{"compound": "FrAsSe₃", "space_group": "P2₁", "method": "DFT (PBEsol)", "conventional cell volume (Z = 2) [Å³]": 336.3}